We ran PBEsol on monoclinic GdC2 [C2/c, #15] and found that its volume of the conventional unit cell (Z = 4) is 168.5 Å³. We ran r²SCAN on rhombohedral ZnPd8Y3 [R3m, #160] and found that its volume of the conventional unit cell (hexagonal axes) is 653.0 Å³ and its number of atoms in the cell is 36. We ran r2SCAN+U on mullite-type Fe4Bi2O9 and found that its volume of the conventional unit cell (Z = 2) is 410.4 Å³. When K3NdPm2Te6 [C2/m] is calculated with r2SCAN+rVV10, the volume of the conventional unit cell is 877.9 Å³, the number of formula units Z is 2 and the volume per atom is 36.58 Å³. When monoclinic TiZrHf2S4Se4 [C2/m, #12] is calculated with optB88-vdW, the volume of the conventional unit cell is 562.6 Å³ and the number of formula units Z is 2. When RbKMg2F6 [Fm-3m] is calculated with vdW-DF2, the volume of the conventional unit cell (40 atoms) is 563.9 Å³. We ran SOGGA on orthorhombic Pt2SrBaTe2 [Imm2, #44] and found that its volume of the conventional unit cell is 638.3 Å³ and its number of formula units Z is 4. When rhombohedral Cd5SSe4 [R3m, #160] is calculated with r2SCAN+D3(BJ)-ATM+SOC, the volume of the conventional unit cell (hexagonal axes) is 832.8 Å³ and the number of formula units Z is 3. When tetragonal ZnRaPF [P4/nmm, #129] is calculated with r²SCAN, the volume of the conventional unit cell (8 atoms) is 173.0 Å³ and the volume per atom is 21.62 Å³. When ZnO [F-43m] is calculated with MACE-MPA-0+D3(BJ) (machine-learned potential), the volume of the conventional unit cell is 97.28 Å³ and the number of formula units Z is 4. When Cs2CuCrCl6 [Fm-3m] is calculated with r2SCAN+U, the volume of the conventional unit cell is 991.2 Å³, the number of formula units Z is 4 and the volume per atom is 24.78 Å³. We ran r²SCAN on monoclinic AlGa3InP4Sb [Pm, #6] and found that its volume of the conventional unit cell is 458.4 Å³ and its number of formula units Z is 2. When rhombohedral Th3N4 [R-3m, #166] is calculated with MS2, the volume of the conventional unit cell (hexagonal axes, Z = 3) is 348.4 Å³. When orthorhombic Sn2Cu2InAg3 [Amm2, #38] is calculated with HSE06 (remark: doubtful: it relaxed to a cell whose proportions differ from the given one's by over 8%), the volume of the conventional unit cell (Z = 2) is 301.3 Å³. We ran r²SCAN on tetragonal Zn2ScY [P4/mmm, #123] and found that its volume of the conventional unit cell (Z = 1) is 82.52 Å³ and its volume per atom is 20.63 Å³. When monoclinic B2SeS [P2/m, #10] is calculated with rev-vdW-DF2, the volume of the conventional unit cell is 119.8 Å³, the number of formula units Z is 2 and the volume per atom is 14.98 Å³. We ran r2SCAN+U on RaFeO3 [C2/m] and found that its volume of the conventional unit cell is 285.6 Å³ and its number of formula units Z is 4. When tetragonal Cu4Ni2Sr3P6 [I4/mmm, #139] is calculated with r²SCAN, the volume of the conventional unit cell is 485.4 Å³, the number of atoms in the cell is 30 and the volume per atom is 16.18 Å³. We ran r²SCAN on orthorhombic PtRhNaSi [Cmcm, #63] and found that its volume of the conventional unit cell is 281.9 Å³ and its number of formula units Z is 4. We ran r²SCAN on hexagonal CuSr2LiAs2 [P-6m2, #187] and found that its volume of the conventional unit cell (Z = 1) is 137.3 Å³ and its volume per atom is 22.89 Å³. When Sr2Y2O5 [C2/m] is calculated with PBEsol, the volume of the conventional unit cell (18 atoms) is 283.0 Å³. We ran BEEF-vdW on monoclinic TaHfCa2N4 [P2/m, #10] and found that its volume of the conventional unit cell (8 atoms) is 101.4 Å³ and its volume per atom is 12.67 Å³. We ran r2SCAN+rVV10 on tetragonal BiHfCa [P4/nmm, #129] and found that its volume of the conventional unit cell (6 atoms) is 161.8 Å³. When NaBH4 [Cmcm] is calculated with r²SCAN, the volume of the conventional unit cell (Z = 4) is 229.8 Å³.